Calculations on monoclinic Cu2SnSTeSe in P21, #4 with hybrid DFT (HSE06) yield a cell volume (12 atoms) of 289.9 Å³ and a volume per atom of 24.16 Å³.
With DFT (PBEsol), we obtain for monoclinic In2Ga2AsP3 in Pm, #6 a cell volume of 186.0 Å³, a number of formula units Z of 1 and a volume per atom of 23.25 Å³.
Calculations on rhombohedral BTeF in R3m, #160 with r2SCAN+D3(BJ) yield a cell volume (hexagonal axes) of 177.7 Å³ and a number of atoms in the cell of 9.
Calculations on CsYS2 in R-3m with r2SCAN+rVV10 yield a cell volume (hexagonal axes) of 343.9 Å³ and a number of atoms in the cell of 12.